DFT results

Within PET-OMat-S+D3(BJ) (machine-learned potential), an atomically thin sheet of indium gallium sulfide InGaS2 (parallel-stacked bilayer with S in the hollow position) is found to have an interlayer binding energy of the bilayer of 0.284 J/m2.

Within PBE+D3(BJ), an atomically thin sheet of InSe (indium monoselenide) (180°-twisted bilayer, Se-on-Se stacking) is found to have an interlayer binding energy of the bilayer of 0.189 J/m2.

An atomically thin sheet of WSTe (bilayer, parallel stacking, S over Te) was studied in r2SCAN+D3(BJ), where its interlayer binding energy of the bilayer equals 0.308 J/m2.

Within PET-OMAD-S+D3(BJ) (machine-learned potential), a sheet of Sb2Se2Te (two layers, turned 180°, Se over Te) is found to have an interlayer binding energy of the bilayer of 0.653 J/m2.

An atomically thin sheet of HfSe2 (hafnium diselenide) (bilayer, parallel stacking, Se over Hf) was studied in PET-OMat-S+D3(BJ) (machine-learned potential), where its interlayer binding energy of the bilayer equals 0.361 J/m2.

A sheet of CdCl2 (two layers, parallel, Cl over Cd) was studied in DFT (LDA), where its interlayer binding energy of the bilayer equals 0.115 J/m2.

A sheet of InGaSSe (two layers, parallel, S over Se) was studied in PBE+D3(BJ), where its interlayer binding energy of the bilayer equals 0.188 J/m2.

Within SevenNet-0+D3(BJ) (machine-learned potential), an atomically thin sheet of MoS2 (molybdenum disulphide) (two monolayers stacked with a 180° twist, sulfur above molybdenum) is found to have an interlayer binding energy of the bilayer of 0.533 J/m2.